First-principles data

formula & space group & functional & result \\
\hline
orthorhombic PtNi$_{3}$Si$_{8}$ & Cmmm, orthorhombic & r2SCAN & unit cell volume (24 atoms) 331.6 Å³ \\
orthorhombic W$_{3}$Mo$_{2}$Si$_{10}$ & Fmmm, orthorhombic & MACE-MPA-0 (machine-learned potential) & unit cell volume 811.7 Å³; number of formula units Z 4; volume per atom 13.53 Å³ \\
α-K$_{2}$Hg$_{3}$Ge$_{2}$S$_{8}$ & - & r2SCAN+rVV10 & cell volume 1528 Å³; number of formula units Z 4 \\
monoclinic Al$_{3}$GaO$_{4}$ & C2, monoclinic & PBEsol & unit cell volume 205.0 Å³; number of formula units Z 2 \\
triclinic ZnCdAs$_{2}$P$_{2}$ & P1, triclinic & PET-MAD-S 1.6 (machine-learned potential) & volume of the conventional unit cell 131.9 Å³; number of formula units Z 1; volume per atom 21.98 Å³ \\
cubic Pb$_{2}$SSe & Fd$\bar{3}$m, cubic & MACE-MPA-0 (machine-learned potential) & cell volume V 1838 Å³; number of formula units Z 16; volume per atom 28.72 Å³ \\
tetragonal CaIr$_{2}$Ge$_{2}$ & P4/nmm, tetragonal & r2SCAN & volume of the unit cell 179.7 Å³; number of formula units Z 2 \\
Ti2TaNbCo12 & P4/mmm & PBEsol & unit cell volume (16 atoms) 179.6 Å³ \\